Formula  Space group  Theory  Interband ε2 (0.5 eV)  Interband ε2 (0.75 eV)  Interband ε2 (1 eV)  Interband ε2 (1.25 eV)  Interband ε2 (1.5 eV)  Interband ε2 (2 eV)
Ti₃Ni₂Pd  P4/mmm  DFT (r2SCAN)  134  67  38  25  15  12